First-principles data

Formula	Space group	Functional	Enthalpy of formation [eV per atom]
Al3CoPt2	P4/mmm	r²SCAN+rVV10	-0.81
Zr2Ta3Ir	R-3m	MACE-MPA-0 (machine-learned potential)	-0.29
CoRu4V5	P4/mmm	PBEsol	-0.20
BiS18Sb3Si6	P3	r2SCAN	-0.50